First-principles data

| Formula | Space group | Functional | Sommerfeld parameter γ [mJ/(mol K²)] |
|---|---|---|---|
| TiSe | P-6m2 | PBEsol+DMFT | 1.026 |